DFT results

Formula & Symmetry & Functional & Result \\
\hline
K$_3$HCl$_2$ & P$\bar{3}$m1 & r²SCAN & average electron effective mass 0.49 m₀ \\
CsGaH$_4$ & Pnma & HSE & theoretical widest gap in the density of states around E$_F$ 6.152 eV; theoretical energy of the lowest unoccupied state relative to the highest occupied state 6.152 eV \\